Computed values

Crystal & Space group & Method & Bulk modulus K [GPa] & measured \\
\hline
tetragonal aluminum thiophosphate & P4̄2c & r²SCAN+rVV10 & 20 & - \\
trigonal trizinc diantimonide & P3̄m1 & MACE-MPA-0 (machine-learned potential) & 46 & - \\
orthorhombic La₃S₄ & Cmmm & PET-MAD-S 1.6 (machine-learned potential) & 49 & La3S4 (I-43d): bulk modulus 74 GPa \\
orthorhombic Al₃Cu₂Ba & Cmcm & r2SCAN meta-GGA & 75 & - \\
tetragonal Zr₂AlFeCa₃SiO₁₂ & I4̄2d & r²SCAN+U & 133 & - \\
tetragonal TiGeTe & P4/nmm & r²SCAN+rVV10 & 52 & - \\
monoclinic ordered Sn₀.₅Ge₀.₅Te & Pm & r²SCAN+rVV10 & 35 & - \\
spinel Rh₂CdO₄ & - & r²SCAN+rVV10 & 195 & - \\